Computed values

FeCoNi2Al4 [P4/mmm, tetragonal] by r2SCAN -> unit-cell volume 95.44 Å³, number of formula units Z 1
RbSn2Br5 [I4/mcm] by r2SCAN -> unit cell volume (32 atoms) 1081 Å³
NaNbS2 [P6_3/mmc, hexagonal] by revPBE -> cell volume V (Z = 2) 148.4 Å³
MgZn3S2Se2 [R3m] by PBEsol -> unit cell volume (hexagonal axes) 517.5 Å³, number of formula units Z 3
ZrGeO4 [Cmmm, orthorhombic] by MACE-MPA-0 (machine-learned potential) -> unit cell volume 138.4 Å³, number of atoms in the cell 12, volume per atom 11.53 Å³
Cs3K3Br2ClI3 [Cm, monoclinic] by LDA -> unit-cell volume (Z = 2) 948.2 Å³, volume per atom 39.51 Å³
P4SO7 [P-1] by SevenNet-0+D3(BJ) (machine-learned potential) -> cell volume (Z = 2) 368.7 Å³, volume per atom 15.36 Å³
Mg3Zn3S2Te2Se2 [Cm] by r2SCAN -> unit cell volume (Z = 2) 608.1 Å³
TaSi5C3Ge3 [P3m1, trigonal] by PBE -> cell volume (Z = 1) 193.4 Å³, volume per atom 16.11 Å³
Rb2ScInTe4 [I-42m] by r2SCAN+rVV10 -> unit cell volume (Z = 2) 575.0 Å³
SrSbS4 [P-1, triclinic] by PBEsol -> unit cell volume (12 atoms) 296.7 Å³
BaAgS2 [Cmcm, orthorhombic] by HSE06 -> volume of the conventional unit cell 423.4 Å³, number of atoms in the cell 16
Ge2Bi5 [P2_1/m, monoclinic] by r2SCAN+rVV10 -> unit-cell volume (Z = 8) 1819 Å³
LuCuO2 [R-3m, rhombohedral] by r2SCAN -> unit-cell volume (hexagonal axes) 173.6 Å³, number of atoms in the cell 12
La2Sc4Ge3O2 [I4/mmm, tetragonal] by MACE-MPA-0 (machine-learned potential) -> cell volume (Z = 2) 459.0 Å³, volume per atom 20.87 Å³
Mo4Cr4Tc4Si23 [P1, triclinic] by r2SCAN -> volume of the conventional unit cell (Z = 1) 446.9 Å³
InGa2PAs2 [P3m1, trigonal] by r2SCAN+D3(BJ) -> volume of the unit cell (Z = 1) 140.4 Å³, volume per atom 23.39 Å³
GeTe [P6_3/mmc, hexagonal] by PBE -> unit cell volume (Z = 2) 111.1 Å³
sulvanite Cu3NbS4 [P-43m] by r2SCANh -> unit-cell volume (Z = 1) 166.3 Å³
TiNbAlC [P-6m2, hexagonal] by r2SCAN -> conventional cell volume (Z = 2) 113.2 Å³
PbZn2CdSe2Te2 [Cm, monoclinic] by PBEsol -> cell volume V 433.3 Å³, number of atoms in the cell 16
InSb2O4Br [P4/mmm, tetragonal] by r2SCAN -> volume of the unit cell 126.4 Å³, number of formula units Z 1
InB3N4 [Pm, monoclinic] by PET-OMat-S (machine-learned potential) -> conventional cell volume 70.93 Å³, number of formula units Z 1
K2NiF6 [Fm-3m, cubic] by r2SCAN+U -> unit-cell volume 519.8 Å³, number of atoms in the cell 36
Ru2PdNi2Si10 [R3m] by PET-OMat-S (machine-learned potential) -> conventional cell volume (hexagonal axes, 45 atoms) 660.6 Å³, volume per atom 14.68 Å³
LiMgBN2 [I-4m2, tetragonal] by r2SCAN+rVV10 -> unit cell volume (10 atoms) 125.1 Å³
ordered ZnSe0.4Te0.6 [Imm2, orthorhombic] by Stillinger-Weber (force field) -> unit cell volume (20 atoms) 521.8 Å³
Li2BaF4 [P2, monoclinic] by r2SCAN -> volume of the conventional unit cell 163.9 Å³, number of atoms in the cell 14
HfSe2 [Pnma, orthorhombic] by PBEsol -> unit-cell volume 239.2 Å³, number of atoms in the cell 12, volume per atom 19.93 Å³
Mg2NbN3 [C2/c, monoclinic] by r2SCAN -> unit cell volume (24 atoms) 294.2 Å³
SnO2 [P6_222, hexagonal] by SevenNet-l3i5 (machine-learned potential) -> unit cell volume (9 atoms) 212.5 Å³
Ag2PbThBr8 [P-1, triclinic] by r2SCAN+rVV10 -> cell volume 388.1 Å³, number of atoms in the cell 12